r2SCAN run on FrLiMnSe₂ [#119] finished: mean atomic spin moment of manganese including its induced spin density = 4.86 Bohr magnetons
r2SCAN run on Ag₇Au₅ [#12] finished: Ag 4d orbital occupancy per atom = 9.9, Ag 4d-band center vs. EF (occupied states) = -4.66 eV, Au 5d orbital occupancy per atom = 9.8, Au 5d-band center vs. EF (occupied states) = -4.29 eV